Crystal, Symmetry, Theory, Remark, Result
monoclinic Ga₂ZnBa₂, No. 12, r²SCAN, -, energy above the convex hull 50 meV atom⁻¹; E_coh per atom 2.64 eV per atom; density of states at the Fermi energy 0.69 per eV per atom; bare Sommerfeld coefficient 8.15 mJ/(mol K²); density 5.41 g cm⁻³
orthorhombic In₃IrNb₁₂, No. 47, r²SCAN, -, energy above the convex hull 17 meV atom⁻¹; E_coh per atom 5.89 eV per atom; density of states at the Fermi energy 0.94 per eV per atom; bare Sommerfeld coefficient 35.4 mJ/(mol K²); density 9.39 g cm⁻³; formation energy per atom including spin-orbit coupling -0.173 eV per atom
RuGe, Pm-3m, r²SCAN, -, energy above the convex hull 57 meV atom⁻¹; E_coh per atom 5.30 eV per atom; density of states at the Fermi energy 0.18 per eV per atom; bare Sommerfeld coefficient 0.86 mJ/(mol K²); density 10.58 g cm⁻³
Mg4Pt2AlGe, P-6m2, r²SCAN, -, energy above the convex hull 14 meV atom⁻¹; E_coh per atom 3.91 eV per atom; density of states at the Fermi energy 0.15 per eV per atom; bare Sommerfeld coefficient 2.80 mJ/(mol K²); density 6.91 g cm⁻³; formation energy per atom including spin-orbit coupling -0.692 eV per atom
tetragonal Ni₂PrSb₂, No. 139, r²SCAN, 4f levels left out, energy above the convex hull 40 meV atom⁻¹; density of states at the Fermi energy 0.36 per eV per atom; bare Sommerfeld coefficient 4.20 mJ/(mol K²); density 8.23 g cm⁻³; formation energy per atom including spin-orbit coupling -0.643 eV per atom
tetragonal Co₄MgSc₅, No. 123, r²SCAN, -, energy above the convex hull 3 meV atom⁻¹; E_coh per atom 4.35 eV per atom; density of states at the Fermi energy 0.37 per eV per atom; bare Sommerfeld coefficient 8.7 mJ/(mol K²); density 4.67 g cm⁻³
tetragonal RhVMg, No. 139, r²SCAN, -, energy above the convex hull 55 meV atom⁻¹; E_coh per atom 4.32 eV per atom; density of states at the Fermi energy 0.41 per eV per atom; bare Sommerfeld coefficient 2.94 mJ/(mol K²); density 5.99 g cm⁻³
trigonal Sn₂Ti₄BN, No. 164, r²SCAN, -, energy above the convex hull 70 meV atom⁻¹; E_coh per atom 5.39 eV per atom; density of states at the Fermi energy 0.44 per eV per atom; bare Sommerfeld coefficient 8.32 mJ/(mol K²); density 6.21 g cm⁻³; formation energy per atom including spin-orbit coupling -0.860 eV per atom